LuAg$_{3}$Br$_{6}$ (C2/m) | r2SCAN+rVV10 | theoretical band gap: 2.83 eV
TiSe (P-6m2) | r2SCAN | NN Ti–Se separation: 2.60 angstrom
Tl$_{3}$(CO$_{3}$)F (P6$_{3}$/m) | HSE06 | theoretical lowest direct bandgap: 4.00 eV | theoretical electronic band gap E$_{g}$ with SOC included: 3.43 eV | theoretical direct gap E$_{g}$,dir with spin-orbit coupling included: 3.86 eV
Y$_{2}$Co$_{3}$Si (P6$_{3}$/mmc) | r2SCAN+SOC | orbital moment μ$_{L}$ of Co for spins parallel to the c axis: 0.070 Bohr magnetons | orbital moment of Co for a-axis magnetisation: 0.073 Bohr magnetons